Simulation summary

PbCs$_2$ICl$_3$ (I4mm); r2SCAN+rVV10; electric field gradient (EFG) V$_{zz}$ at lead nuclei: -10.2 ×10²¹ V/m²; η of the EFG at Pb: 0.00; electric field gradient (EFG) V$_{zz}$ at iodine nuclei: 10.9 ×10²¹ V/m²; η of the EFG at I: 0.00; absolute value of the nuclear quadrupole coupling constant of iodine: 182 MHz; max. NQR freq. (I): 54.5 MHz